At the DFT-HSE06 level, BaAc2NpN5 (Immm) shows a computed least direct gap of 1.47 eV, a computed band gap with spin-orbit coupling of 1.03 eV and a computed least direct gap with spin-orbit coupling of 1.35 eV. At the ωB97X level, BaPrAlO4 (I4mm) shows a largest spin moment on one atom of 1.886 μB. At the DFT-r2SCAN level, NaY(PO4)F (C2/m) shows a field gradient Vzz (P) of 1.13 ×10²¹ V/m², a field gradient's asymmetry (P) of 0.69, a field gradient Vzz (F) of -1.57 ×10²¹ V/m² and a field gradient's asymmetry (F) of 0.42. According to GFN1-xTB (tight binding), MoS3 (Imma) (under biaxial strain of +2% in the (001) plane) has a lowest optical phonon at the zone centre (negative if imaginary) of 68.56 cm⁻¹. According to DD-RSH-CAM, Ni incorporated on the Li sublattice (Ni(Li)) in LiAlTe2 (I-42d) has a transition level above valence band (+1/0) of 2.12 eV and a transition level below conduction band (+1/0) of 1.42 eV. At the r²SCAN+rVV10 level, NbVS4 (Cmm2) shows a hole density of states mass of 6.5 m_e, an effective density of valence states at 300 K of 4.2e+20 per cm³ and a distance to the next valence band of its spin of 0.05 eV. At the r²SCAN+U level, MnInCr2O6 (P1) (at 600 K) shows a frequency below which heat is carried in 100 nm grains (50%) of 89 cm-1 and a frequency below which heat is carried in 100 nm grains (90%) of 284 cm-1. At the r²SCAN+U level, Ca2GdMoO6 (P2_1/c) shows an other spins edge below the valence band top of 1.88 eV and an other spins edge above the conduction band bottom of 0.67 eV.